First-principles data

Calculations on electrons in the conduction band of Ca<sub>4</sub>OCl<sub>6</sub> (P6<sub>3</sub>mc, hexagonal) with r2SCAN+SOC yield a highest power factor normalised by the relaxation time at room temperature of 17 ×10¹⁰ W/(m K² s), a highest power factor normalised by the relaxation time at 600 K of 24 ×10¹⁰ W/(m K² s) and a highest power factor normalised by the relaxation time at 900 K of 25 ×10¹⁰ W/(m K² s).
With r2SCAN, we obtain for Sc2Cu3Ga (Fmmm) a worst-axis ρ<sub>0λ</sub> of 15.8 ×10⁻¹⁶ Ω m².